Computed values

formula & space group & theory & result \\
\hline
Na$_3$As & #194 & r2SCAN & cell volume (Z = 2) 195.6 Å³; volume per atom 24.45 Å³ \\
Sn$_6$UNa & #225 & PBE & conventional cell volume (Z = 4) 817.0 Å³; volume per atom 25.53 Å³ \\
CdAuPd$_6$ & #187 & r2SCAN & unit cell volume 125.8 Å³; number of atoms in the cell 8 \\
NiAs-type AlP & P63/mmc & LDA & conventional cell volume (4 atoms) 62.45 Å³ \\
CuCs$_2$As & #63 & HSE06 & unit cell volume (16 atoms) 571.0 Å³ \\
Ge2SnN4 & I-42d & PBE & unit cell volume 358.9 Å³; number of formula units Z 4; volume per atom 12.82 Å³ \\
MnTcB$_2$ & #109 & r2SCAN & unit-cell volume (16 atoms) 148.0 Å³; volume per atom 9.250 Å³ \\
Na$_9$Si$_4$ & #63 & PBEsol & volume of the conventional unit cell (Z = 4) 1222 Å³ \\
GaTi4S8 & F-43m & r2SCAN & unit cell volume (Z = 4) 999.4 Å³ \\
InNaTe$_2$ & #140 & PBEsol & unit cell volume (Z = 4) 481.2 Å³ \\
Pd$_2$Ru$_3$Ge$_2$Si$_3$ & #65 & r2SCAN+D3(BJ) & volume of the unit cell 266.0 Å³; number of atoms in the cell 20; volume per atom 13.30 Å³ \\
MoPtSe$_4$ & #10 & rev-vdW-DF2 & cell volume V 127.2 Å³; number of atoms in the cell 6 \\